First-principles data

crystal & symmetry & functional & result & measured \\
\hline
ZB InP & - & r2SCAN+rVV10 & mean linear thermal expansion at 300 K 4.3 ppm/K; mean linear thermal expansion from 300 to 1000 K 5.0 ppm/K; fully quasi harmonic thermal expansion at 300 K 4.4 ppm/K; mean Gruneisen parameter at 300 K 0.62; thermal pressure at 300 K 0.90 MPa/K; zero point swelling 0.38 % of volume & linear thermal expansion coefficient = 4.55 10⁻⁶/K (zinc blende, 300 K), Grüneisen parameter = 0.6 (high-temperature value, thermal expansion) \\
Sr11In7 & Fm-3m & DFT (r2SCAN) & mean linear thermal expansion at 300 K 17.4 ppm/K; mean linear thermal expansion from 300 to 1000 K 17.5 ppm/K; fully quasi harmonic thermal expansion at 300 K 19.1 ppm/K; electrons part of thermal expansion -0.1 ppm/K; mean Gruneisen parameter at 300 K 1.25; thermal pressure at 300 K 1.3 MPa/K & - \\